First-principles data

r2SCAN+rVV10 predicts that CsI2 (space group C2/m) has a Bader volume averaged over Cs sites of 40.2 Å3 and a Bader volume averaged over I sites of 53.8 Å3.